Calculated properties

BiScTe3 (P2/m), temperature: 600, bands: hse06, carriers: electrons, doping: 19
functional: AMSET without the carriers' screening of phonons (r²SCAN's bands fitted to HSE06's, with spin-orbit coupling)
n-type Seebeck coefficient S (10¹⁹ cm⁻³, 600 K, AMSET): -309 uV/K
n-type PF_max at 600 K calculated with AMSET: 10.2 μW/(cm K²)
maximum n-type power factor along the best axis at 600 K (AMSET): 19.7 μW/(cm K²)
ratio of the maximum n-type power factor along the best axis to the worst-axis power factor at the same carrier concentration (AMSET, 600 K): 35.3
zT_max (n-type, 600 K, assumed κ_lat): 0.40

Mg3ZnTe4 (I-42m), temperature: 600, bands: hse06, carriers: electrons, doping: 19
functional: AMSET without the carriers' screening of phonons (r²SCAN's bands fitted to HSE06's, with spin-orbit coupling)
n-type Seebeck coefficient S (10¹⁹ cm⁻³, 600 K, AMSET): -179 uV/K
n-type PF_max at 600 K calculated with AMSET: 3.8 μW/(cm K²)
maximum n-type power factor along the best axis at 600 K (AMSET): 4.1 μW/(cm K²)
ratio of the maximum n-type power factor along the best axis to the worst-axis power factor at the same carrier concentration (AMSET, 600 K): 1.2
zT_max (n-type, 600 K, assumed κ_lat): 0.20